Simulation summary

* Hf2Co3Ga in No. 194: r2SCAN meta-GGA Hf 5d partial density of states at the Fermi level per eV per Hf atom 0.38, Co 3d partial density of states at the Fermi level per eV per Co atom 0.45, Ga 4s partial density of states at the Fermi level per eV per Ga atom 0.006, Ga 4p partial density of states at the Fermi level per eV per Ga atom 0.17
* Fe3Pd4Pt in Pmma: r2SCAN meta-GGA Fe 3d partial density of states at the Fermi level per eV per Fe atom 0.47, Pd 4d partial density of states at the Fermi level per eV per Pd atom 0.21, Pt 5d partial density of states at the Fermi level per eV per Pt atom 0.32
* Ba2BiO4 in No. 139: r2SCAN meta-GGA Ba 5d partial density of states at the Fermi level per eV per Ba atom 0.014, Bi 6s partial density of states at the Fermi level per eV per Bi atom 0.19, Bi 6p partial density of states at the Fermi level per eV per Bi atom 0.042, O 2p partial density of states at the Fermi level per eV per O atom 0.11
* MoAlSi in No. 43: r2SCAN meta-GGA Mo 4d partial density of states at the Fermi level per eV per Mo atom 1.30, Al 3p partial density of states at the Fermi level per eV per Al atom 0.12, Si 3p partial density of states at the Fermi level per eV per Si atom 0.099
* Hf2Fe3Ir in No. 166: r2SCAN meta-GGA Hf 5d partial density of states at the Fermi level per eV per Hf atom 0.48, Fe 3d partial density of states at the Fermi level per eV per Fe atom 0.51, Ir 5d partial density of states at the Fermi level per eV per Ir atom 0.26
* Sc2Mo4Zn3C3 in C2/c: r2SCAN meta-GGA Sc 3d partial density of states at the Fermi level per eV per Sc atom 0.61, Mo 4d partial density of states at the Fermi level per eV per Mo atom 0.88, Zn 3d partial density of states at the Fermi level per eV per Zn atom 0.016, C 2p partial density of states at the Fermi level per eV per C atom 0.11
* Ag2SbBr6 in No. 58: r²SCAN+rVV10 Ag 4d partial density of states at the Fermi level per eV per Ag atom 0.71, Sb 5s partial density of states at the Fermi level per eV per Sb atom 0.80, Sb 5p partial density of states at the Fermi level per eV per Sb atom 0.022, Br 4p partial density of states at the Fermi level per eV per Br atom 0.81
* VPd3Au2 in No. 12: r2SCAN meta-GGA V 3d partial density of states at the Fermi level per eV per V atom 1.25, Pd 4d partial density of states at the Fermi level per eV per Pd atom 0.36, Au 5d partial density of states at the Fermi level per eV per Au atom 0.11